Simulation summary

Calculations on rhombohedral aluminum monoxycarbide in R-3m with LDA yield a unit cell volume (hexagonal axes) of 230.5 Å³ and a number of atoms in the cell of 24. With PBE, we obtain for B2 RhBe a volume of the conventional unit cell (2 atoms) of 21.50 Å³. Calculations on AgTaS2 in R3m with r2SCAN yield a unit-cell volume (hexagonal axes) of 217.6 Å³, a number of formula units Z of 3 and a volume per atom of 18.13 Å³. Calculations on orthorhombic Ba₂CaRh in Immm with r2SCAN yield a volume of the unit cell (Z = 2) of 346.4 Å³. With PBEsol, we obtain for Cs2CO3 in P21/c a unit cell volume of 501.6 Å³ and a number of formula units Z of 4. With r2SCAN, we obtain for orthorhombic Gd₆Ir₂Al in Immm a cell volume of 941.8 Å³ and a number of atoms in the cell of 36. Calculations on orthorhombic LaSbF₆ in Amm2 with r2SCAN+rVV10 yield a unit cell volume (16 atoms) of 218.1 Å³ and a volume per atom of 13.63 Å³. Calculations on Zr4AlIn in Pm with PET-OMat-S (machine-learned potential) yield a volume of the unit cell (6 atoms) of 129.7 Å³. With HSE06, we obtain for monoclinic Pr₇ScNb₈O₃₂ in C2 a cell volume (96 atoms) of 1274 Å³. With PET-OMat-S (machine-learned potential), we obtain for tetragonal Rb₂ZnO₂ in I4/mmm a unit cell volume (10 atoms) of 243.6 Å³ and a volume per atom of 24.36 Å³. Calculations on cubic Al₃Cu in Pm-3m with PBEsol yield a unit cell volume of 59.33 Å³, a number of atoms in the cell of 4 and a volume per atom of 14.83 Å³. Calculations on monoclinic ScAu₅ in C2/m with PBEsol yield a unit cell volume (Z = 2) of 207.8 Å³ and a volume per atom of 17.32 Å³. With r2SCAN+rVV10, we obtain for rhombohedral RbYBe₂Cl₈ in R-3 a conventional cell volume (hexagonal axes, Z = 3) of 870.8 Å³. With r2SCAN, we obtain for cubic ScAu₂Al in Fm-3m a volume of the unit cell of 281.0 Å³, a number of formula units Z of 4 and a volume per atom of 17.56 Å³. Calculations on hexagonal LiBa₂Mg₂N₃ in P6₃/mmc with r2SCAN yield a cell volume of 258.4 Å³ and a number of formula units Z of 2. With LDA, we obtain for rhombohedral Ga₄AlP₂As₃ in R3m a unit cell volume (hexagonal axes) of 635.5 Å³, a number of formula units Z of 3 and a volume per atom of 21.18 Å³. With PBE, we obtain for rhombohedral Ni₂H in R-3m a volume of the conventional unit cell (hexagonal axes) of 71.40 Å³ and a number of atoms in the cell of 9. Calculations on Li2FeGaO4 in P2/m with r2SCAN+U yield a cell volume V of 71.84 Å³, a number of atoms in the cell of 8 and a volume per atom of 8.980 Å³. With vdW-DF-cx, we obtain for cubic triiron aluminide in Fm-3m a unit cell volume of 183.0 Å³, a number of atoms in the cell of 16 and a volume per atom of 11.44 Å³. With r2SCAN, we obtain for MgRh3In2 in P4/mmm a cell volume V of 95.34 Å³, a number of formula units Z of 1 and a volume per atom of 15.89 Å³. With HSE06, we obtain for rhombohedral Cs₂InBiI₆ in R-3 a unit cell volume (hexagonal axes, 30 atoms) of 1508 Å³ and a volume per atom of 50.27 Å³. With optB88-vdW, we obtain for tetragonal TiHfCN in P4/mmm a unit-cell volume (4 atoms) of 44.23 Å³ and a volume per atom of 11.06 Å³. With PBEsol, we obtain for rhombohedral Ga₄NP₂Bi in R3m a cell volume (hexagonal axes) of 485.8 Å³ and a number of atoms in the cell of 24. Calculations on orthorhombic Ti₆RuZn₅ in Cmmm with r2SCAN yield a unit cell volume (24 atoms) of 361.7 Å³. With r2SCAN+rVV10, we obtain for cadmoindite (cadmium indium sulfide) a volume of the conventional unit cell (56 atoms) of 1285 Å³. Calculations on monoclinic FeIn₂GaTe₄ in C2 with r2SCAN+rVV10 yield a cell volume of 475.2 Å³ and a number of formula units Z of 2. With optB86b-vdW, we obtain for rock-salt HgO in Fm-3m a unit cell volume (Z = 4) of 115.9 Å³. With PBE+D3(BJ), we obtain for monoclinic TiSnS₂Se₂ in Pm a unit cell volume of 133.6 Å³ and a number of atoms in the cell of 6. Calculations on hexagonal Ba₃Mg₃In₂Ga in P-62m with PBEsol yield a volume of the unit cell of 279.7 Å³, a number of atoms in the cell of 9 and a volume per atom of 31.08 Å³. Calculations on tetragonal stannous fluoride in I4mm with optB86b-vdW yield a unit cell volume of 100.7 Å³ and a number of atoms in the cell of 6. Calculations on InAl4NAs4 in Imm2 with optB88-vdW yield a unit cell volume (20 atoms) of 425.3 Å³. With r2SCAN, we obtain for hexagonal CoNiCu₂ in P-6m2 a unit cell volume of 44.28 Å³ and a number of formula units Z of 1.